crystal, symmetry, functional, result
BiCo(PO4)2, P-3m1, HSE06, max. abs. magnetic moment per Co atom (within atomic spheres) 3.18 Bohr magnetons
Na2CuMnF8, C2/m, HSE06, max. abs. magnetic moment per Mn atom (within atomic spheres) 2.53 Bohr magnetons; max. abs. magnetic moment per Cu atom (within atomic spheres) 0.79 Bohr magnetons
Ce4PaO10, I4/mmm, HSE06, max. abs. magnetic moment per Ce atom (within atomic spheres) 0.48 Bohr magnetons
C4H8O8V, Aea2, HSE06, max. abs. magnetic moment per V atom (within atomic spheres) 0.71 Bohr magnetons; max. abs. magnetic moment per O atom (within atomic spheres) 0.12 Bohr magnetons
Li2MgFeF6, P1, HSE06, max. abs. magnetic moment per Fe atom (within atomic spheres) 3.45 Bohr magnetons
Gd2ZnFeO6, R-3, HSE06, max. abs. magnetic moment per Gd atom (within atomic spheres) 6.88 Bohr magnetons; max. abs. magnetic moment per Fe atom (within atomic spheres) 3.62 Bohr magnetons
Na2YMnO4, C2/c, HSE06, max. abs. magnetic moment per Mn atom (within atomic spheres) 3.37 Bohr magnetons
Rb2WCl4F2, C2/m, HSE06, max. abs. magnetic moment per W atom (within atomic spheres) 0.85 Bohr magnetons
ZnV3O8, Iba2, HSE06, max. abs. magnetic moment per V atom (within atomic spheres) 0.71 Bohr magnetons
Na3Li2RuO6, C2/m, HSE06, max. abs. magnetic moment per Ru atom (within atomic spheres) 0.51 Bohr magnetons; max. abs. magnetic moment per O atom (within atomic spheres) 0.13 Bohr magnetons
Rb2PbCuF6, I4/m, HSE06, max. abs. magnetic moment per Cu atom (within atomic spheres) 0.82 Bohr magnetons
InVF4, C2/c, HSE06, max. abs. magnetic moment per V atom (within atomic spheres) 1.52 Bohr magnetons
K2MnV2O7, P-421m, HSE06, max. abs. magnetic moment per Mn atom (within atomic spheres) 4.03 Bohr magnetons
InWO4, P21/c, HSE06, max. abs. magnetic moment per W atom (within atomic spheres) 0.45 Bohr magnetons
Ti2S3, C2/m, HSE06, max. abs. magnetic moment per Ti atom (within atomic spheres) 0.75 Bohr magnetons
Ba2NbWO6, Fm-3m, HSE06, max. abs. magnetic moment per W atom (within atomic spheres) 1.22 Bohr magnetons